| Formula | Symmetry | Method | Excess enthalpy over a mechanical mixture of Pmm2 Pb2SeTe and Pmm2 Sn2SeTe [meV/atom] |
|---|---|---|---|
| SnPbSeTe | #5 | SCAN+rVV10 | 1.061 |